Calculated properties

BaSrLuBiO6 (#216) by HSE06 hybrid DFT => cell volume 608.9 Å³, number of formula units Z 4, volume per atom 15.22 Å³
Eu2Ge (#62) by r2SCAN meta-GGA => cell volume 355.1 Å³, number of atoms in the cell 12
Cs2AgCrCl6 (#166) by DFT (PBE) => cell volume (hexagonal axes, Z = 6) 1752 Å³
InAlSb2 (#156) by PET-OMat-S (machine-learned potential) => cell volume (4 atoms) 133.1 Å³
BeInAlSe4 (#82) by r2SCAN meta-GGA => cell volume 339.7 Å³, number of formula units Z 2
LuVAsO (#51) by DFT (PBEsol) => cell volume 137.6 Å³, number of formula units Z 2
CrWOs6 (#164) by SG4 => cell volume 221.4 Å³, number of formula units Z 2
CdZn25OS25 (R3) by DFT (PBEsol) => cell volume (hexagonal axes) 2973 Å³, number of formula units Z 3, volume per atom 19.06 Å³
LiSi2P5 (#11) by r²SCAN+rVV10 => cell volume 320.5 Å³, number of atoms in the cell 16
Ba2GeAs2P2 (#24) by r2SCAN meta-GGA => cell volume 795.2 Å³, number of formula units Z 4
Hf3ZrC3N (#38) by r2SCAN meta-GGA => cell volume (16 atoms) 197.8 Å³
Rb3CoH6 (#225) by MS2 => cell volume (40 atoms) 618.6 Å³
YScGaN3 (#156) by DFT-LDA => cell volume (6 atoms) 67.95 Å³
Mg8Al (#139) by mBEEF => cell volume (18 atoms) 388.4 Å³
IrCuAl6 (#123) by r2SCAN meta-GGA => cell volume (Z = 1) 114.8 Å³
SrAg3Bi2 (#164) by r2SCAN meta-GGA => cell volume 157.6 Å³, number of atoms in the cell 6, volume per atom 26.26 Å³
diamond-cubic germanium by DFT (PBE) => cell volume (8 atoms) 193.3 Å³, volume per atom 24.16 Å³
NbAsO3 (#11) by r²SCAN+rVV10 => cell volume (Z = 2) 158.2 Å³
BaHgSe2 (Amm2) by DFT (PBEsol) => cell volume 484.6 Å³, number of atoms in the cell 16
Nb5Mn4P4 (#87) by DFT (PBE) => cell volume (Z = 2) 353.1 Å³
Ta10NbV (#12) by DFT (PBEsol) => cell volume (Z = 2) 414.3 Å³
BAl4N2P3 (I-4m2) by MACE-MPA-0 (machine-learned potential) => cell volume (20 atoms) 284.4 Å³, volume per atom 14.22 Å³
CdHfZn4 (#191) by DFT-LDA => cell volume 94.20 Å³, number of atoms in the cell 6, volume per atom 15.70 Å³
PbLaInTe3 (Imm2) by r²SCAN+rVV10 => cell volume 422.9 Å³, number of formula units Z 2